Simulation summary

Q: What does r2SCAN meta-GGA give for Fe2CoNi3 (Cmmm)?
A: The total spin moment is 9.85 μB per formula unit.

Q: What does DFT (PBEsol) give for trigonal Co2NiCu3 (#156) (remark: another spin order may be lower)?
A: The net magnetic moment is 3.77 μB per formula unit.

Task: estimate the r2SCAN meta-GGA result for rhombohedral TmTaC2 (#166) (remark: 4f moments left out).
Answer: net magnetic moment 0.00 μB per formula unit

Q: What does DFT (PBE) give for orthorhombic YMg2NiAl2 (#63)?
A: The net magnetisation per formula unit is 0.00 μ_B.